Simulation summary

Crystal, Symmetry, Functional, Result
TiBe3, R-3m, r2SCAN, elastic constant (C11) 276 GPa; elastic constant (C12) 66.0 GPa; elastic constant (C13) 47.7 GPa; elastic constant (C33) 288 GPa; elastic constant (C44) 133 GPa; elastic constant (C14) 4.3 GPa
La2Ir4Ge3P, P-4m2, r2SCAN, formation energy -0.9 eV/atom
AgNbO3, Pm-3m, r2SCAN, nearest neighbours (Nb–O) 1.98 Å; nearest neighbours (Ag–O) 2.80 Å
V6CN2, P42/mnm, r2SCAN, mean Bader charge (V) 0.95 e; mean Bader charge (C) -2.03 e; mean Bader charge (N) -1.85 e